Computed values

Compound  Symmetry  Functional  Result  experiment
titanium diantimonide (TiSb₂)  I4/mcm, #140  r2SCAN  electron phonon coupling lambda 0.10; three lowest branches share of lambda 25 %; superconducting temperature 0.00 K; superconducting temperature anisotropic 0.00 K; Sommerfeld coefficient with phonon enhancement 1.1 mJ/(K² mol of formula units); states of both spins at Fermi level 0.15 per eV per atom  -
hcp rhenium  P6₃/mmc, #194  PBEsol + SOC  electron phonon coupling lambda 0.52; three lowest branches share of lambda 57 %; superconducting temperature 1.6 K; superconducting temperature anisotropic 1.7 K; superconducting temperature by McMillan's formula 1.8 K; superconducting temperature by Allen and Dynes formula 1.8 K  electron–phonon coupling constant = 0.46 (by McMillan's formula), superconducting temperature = 1.69 K
Zr₁₀Ge₇  P3̄1m, #162  r2SCAN  electron phonon coupling lambda 0.33; three lowest branches share of lambda 9 %; superconducting temperature 0.00 K; superconducting temperature anisotropic 0.00 K; Sommerfeld coefficient with phonon enhancement 24 mJ/(K² mol of formula units); states of both spins at Fermi level 0.46 per eV per atom  -
Ca₂Pd₂Ag  Immm, #71  r2SCAN  electron phonon coupling lambda 0.15; three lowest branches share of lambda 45 %; superconducting temperature 0.00 K; superconducting temperature anisotropic 0.00 K; Sommerfeld coefficient with phonon enhancement 4.0 mJ/(K² mol of formula units); states of both spins at Fermi level 0.30 per eV per atom  -
Y2GaP  Cmcm  r2SCAN  electron phonon coupling lambda 0.28; three lowest branches share of lambda 22 %; superconducting temperature 0.00 K; superconducting temperature anisotropic 0.00 K; Sommerfeld coefficient with phonon enhancement 5.2 mJ/(K² mol of formula units); states of both spins at Fermi level 0.43 per eV per atom  -
Fe₂CoAl  Immm, #71  PBEsol  electron phonon coupling lambda (carriers by spin, minority) 0.26; transport electron phonon coupling (carriers by spin, minority) 0.28  -
Y2Ru  I4/mcm  r2SCAN  electron phonon coupling lambda 0.38; three lowest branches share of lambda 37 %; superconducting temperature 0.13 K; superconducting temperature anisotropic 0.12 K; superconducting temperature by McMillan's formula 0.15 K; superconducting temperature by Allen and Dynes formula 0.15 K  -
Ti₅Ge₃C  P6₃/mcm, #193  r2SCAN  electron phonon coupling lambda 0.47; three lowest branches share of lambda 25 %; superconducting temperature 1.1 K; superconducting temperature anisotropic 1.2 K; superconducting temperature by McMillan's formula 1.3 K; superconducting temperature by Allen and Dynes formula 1.3 K  -